Computed values

crystal; space group; theory; result
rhombohedral TaRu intermetallic; R-3m; SevenNet-0 (machine-learned potential); unit cell volume (hexagonal axes, Z = 3) 99.27 Å³
cubic Ti3Ni20P6 (titanium nickel phosphide); Fm-3m; DFT (PBEsol); "volume of the unit cell (116 atoms) 1305 Å³; volume per atom 11.25 Å³"
monoclinic PtPdNi2Si4 (platinum palladium nickel silicide); Pm; DFT (PBE); unit cell volume (8 atoms) 110.8 Å³
tetragonal BaMgAgGe2 (barium magnesium silver germanide); I-4m2; r2SCAN meta-GGA; "unit cell volume 236.4 Å³; number of formula units Z 2"
cubic TiPtNiAl intermetallic; F-43m; optB88-vdW; cell volume V (Z = 4) 226.7 Å³
rhombohedral Mn4Ni4PtSn intermetallic; R-3m; r2SCAN meta-GGA; "cell volume V (hexagonal axes, 30 atoms) 405.6 Å³; volume per atom 13.52 Å³"
orthorhombic Si2Se; Pmmn; r2SCAN+rVV10; "unit cell volume 132.7 Å³; number of formula units Z 2; volume per atom 22.12 Å³"
monoclinic MnCo2Ni2 intermetallic; C2/m; MEAM (force field); "unit cell volume 112.1 Å³; number of formula units Z 2; volume per atom 11.21 Å³"
orthorhombic Cd2ZnSe3 (cadmium zinc selenide); Imm2; r2SCAN+rVV10; volume of the conventional unit cell (12 atoms) 315.2 Å³
monoclinic Pb4IBr7; Cm; r2SCAN meta-GGA; "cell volume (24 atoms) 918.4 Å³; volume per atom 38.27 Å³"
TiW2Ge2; P4/mbm; PET-MAD-S 1.6 (machine-learned potential); "cell volume 155.9 Å³; number of formula units Z 2"
Si2C; I-4m2; DFT (PBEsol); volume of the conventional unit cell (12 atoms) 153.9 Å³
rhombohedral TaSi4C5; R3m; DFT (PBEsol); "cell volume V (hexagonal axes, 30 atoms) 332.1 Å³; volume per atom 11.07 Å³"
SnCoGe; F-43m; MACE-MPA-0 (machine-learned potential); unit-cell volume (12 atoms) 209.7 Å³
W3Au; Pm-3n; HSE06 hybrid DFT; "unit cell volume 127.4 Å³; number of atoms in the cell 8; volume per atom 15.92 Å³"
Mg3Sb2; Pn-3m; DFT (PBE); cell volume V (10 atoms) 297.1 Å³